First-principles data

Calculations on Zr2TiSSe5 in Cm (at 1 GPa) with rVV10 yield a frequency of the lowest Γ-point optical mode (negative values denote imaginary frequencies) of -54.45 cm-1.